We ran PBEsol on K2YbCl4 [I4/mmm] and found that its unit cell volume is 436.3 Å³ and its number of atoms in the cell is 14.
When Hf2Au [I4/mmm] is calculated with r2SCAN, the unit cell volume is 121.0 Å³ and the number of formula units Z is 2.
When Ti2IrRh5 [I4/mmm] is calculated with PBEsol, the unit cell volume is 220.3 Å³, the number of atoms in the cell is 16 and the volume per atom is 13.77 Å³.
When SnPt4S4Se6 [P3m1] is calculated with r2SCAN+D3(BJ), the unit cell volume is 314.7 Å³, the number of atoms in the cell is 15 and the volume per atom is 20.98 Å³.
We ran MACE-MPA-0 (machine-learned potential) on ZrTa2Ru6In3 [Cmmm] and found that its unit cell volume is 400.0 Å³, its number of formula units Z is 2 and its volume per atom is 16.67 Å³.
We ran r2SCAN on Mn3NiZnIn [P3m1] and found that its unit cell volume (Z = 1) is 90.48 Å³ and its volume per atom is 15.08 Å³.
When HfN [P-62m] is calculated with r2SCAN, the unit cell volume is 75.78 Å³ and the number of formula units Z is 3.
We ran WC on MgCd2P2 [P-3m1] and found that its unit cell volume is 101.6 Å³ and its number of atoms in the cell is 5.
When AgTe2S [Cm] is calculated with vdW-DF3-opt2, the unit cell volume is 204.3 Å³, the number of atoms in the cell is 8 and the volume per atom is 25.54 Å³.
When LiAgAl2TeSe3 [Cm] is calculated with r2SCAN, the unit cell volume is 403.2 Å³ and the number of atoms in the cell is 16.
When RbF [Fm-3m] is calculated with LDA, the unit cell volume (8 atoms) is 163.4 Å³.
We ran r2SCAN on Cd2SnO4 [Pbca] and found that its unit cell volume (28 atoms) is 364.6 Å³.
We ran r2SCAN on Ba4Ti4P7N [I-42m] and found that its unit cell volume (Z = 2) is 776.4 Å³.
When SrCaAuBi [F-43m] is calculated with r2SCAN, the unit cell volume (Z = 4) is 471.9 Å³.
When In6GaBN8 [P-42m] is calculated with PBEsol, the unit cell volume (Z = 1) is 213.8 Å³.
When Ba4AsTe2Br [Cmmm] is calculated with r2SCAN+rVV10, the unit cell volume (Z = 2) is 657.1 Å³.
We ran PBEsol on SrTeO4 [Pbcn] and found that its unit cell volume is 368.6 Å³ and its number of formula units Z is 4.
We ran r2SCAN on La5Pt14B6 [P4/mmm] and found that its unit cell volume (25 atoms) is 419.8 Å³.
We ran PBEsol on TaTi3Si4 [Pmmm] and found that its unit cell volume is 116.5 Å³ and its number of atoms in the cell is 8.
When Al5C3N [P63/mmc] is calculated with PET-MAD-S 1.6 (machine-learned potential), the unit cell volume is 200.7 Å³, the number of formula units Z is 2 and the volume per atom is 11.15 Å³.
We ran r2SCAN+rVV10 on Ca2CdSb2 [Pnma] and found that its unit cell volume (20 atoms) is 585.6 Å³ and its volume per atom is 29.28 Å³.
We ran r2SCAN on Sc2In4O9 [P-3c1] and found that its unit cell volume is 371.7 Å³, its number of atoms in the cell is 30 and its volume per atom is 12.39 Å³.
We ran r2SCAN on Y3Pt2Ge3 [Cmcm] and found that its unit cell volume (Z = 4) is 653.8 Å³.
We ran SevenNet-l3i5 (machine-learned potential) on RuNi [P4/mmm] and found that its unit cell volume (2 atoms) is 24.68 Å³.